We ran DFT (r2SCAN) on Ag8LaSn3 (space group P3m1, no. 156) and found that its heat of formation is -0.05 eV atom⁻¹. When Mn3O8Ta2 (space group I41/a, no. 88) is calculated with r²SCAN+U, the heat of formation is -2.68 eV atom⁻¹. We ran r²SCAN+rVV10 on Br8CaNa6 (space group Fm-3m, no. 225) and found that its heat of formation is -1.90 eV atom⁻¹. We ran SOGGA on AuCl2IK3Rb (space group Pm, no. 6) (remark: doubtful: it includes the strain energy of another functional's geometry) and found that its heat of formation is -1.32 eV atom⁻¹. When Al3P2As (space group Immm) is calculated with mBEEF, the heat of formation is -0.32 eV atom⁻¹. When As2CdK2Yb (space group P-4m2, no. 115) is calculated with r²SCAN+rVV10, the heat of formation is -0.86 eV atom⁻¹. When Ga2La2Zn (space group C2/m, no. 12) is calculated with DFT-LDA (remark: doubtful: it includes the strain energy of another functional's geometry), the heat of formation is -0.55 eV atom⁻¹. We ran r²SCAN+D4 on Cl2Er (space group P63/mmc, no. 194) and found that its heat of formation is -2.37 eV atom⁻¹. When Rb3TlTh2Se6 (space group C2/m) is calculated with r²SCAN+rVV10, the heat of formation is -1.66 eV atom⁻¹. When Ba3AlO5 (space group Pnma) is calculated with DFT (r2SCAN), the heat of formation is -2.85 eV atom⁻¹. When Au2SbSe3 (space group Pbcm, no. 57) is calculated with r²SCAN+rVV10, the heat of formation is -0.14 eV atom⁻¹. We ran DFT (r2SCAN) on V2Ni3Pt4 (space group C2/m) and found that its heat of formation is -0.41 eV atom⁻¹. When Cu8IrNi2Ru (space group I4/mmm, no. 139) is calculated with hybrid DFT (HSE06), the heat of formation is 0.17 eV atom⁻¹. When Hg4Se2Te5Zn3 (space group R3m, no. 160) is calculated with hybrid DFT (HSE06) (remark: doubtful: it includes the strain energy of another functional's geometry), the heat of formation is -0.42 eV atom⁻¹. When InLaOSe2 (space group Aem2, no. 39) is calculated with DFT (r2SCAN), the heat of formation is -2.07 eV atom⁻¹. We ran DFT-LDA on AlSbSe2Te (space group P3m1, no. 156) and found that its heat of formation is -0.48 eV atom⁻¹.